First-principles data

1. tetragonal CaZn3Ge [I4mm, tetragonal]: DFT-PBEsol resistivity times mean free path, ρλ (mean over directions) 14.22 10⁻¹⁶ Ω m², resistivity times mean free path, ρλ (in the basal plane) 15.66 10⁻¹⁶ Ω m², resistivity times mean free path, ρλ (along c) 12.02 10⁻¹⁶ Ω m², Poisson's ratio (Hill average) 0.252, longitudinal speed of sound in a polycrystal 4.686 km/s, transverse speed of sound in a polycrystal 2.699 km/s
2. trigonal Lu2H2ClI3 [P3m1, trigonal]: MACE-MPA-0+D3(BJ) (machine-learned potential) elastic constant C44 7.67 GPa, highest zone-centre vibration of the computed cell 1133 cm⁻¹, Poisson's ratio (Hill average) 0.224
3. tetragonal MnRh5In4 [P4/mmm, tetragonal]: DFT (r2SCAN) width of hyperbolic range 0.00 eV, mean interband ε2 from 800 to 2500 nm 29
4. orthorhombic Fe2GeO5 [Pmc21, orthorhombic], transition: Néel: HSE06 fit to orders, Monte Carlo Néel temperature by the fit to orders in HSE06 181 K